Computed values

Calculations on TiTaO4 [Cmmm] with PBEsol yield a unit-cell volume of 133.3 Å³ and a number of formula units Z of 2.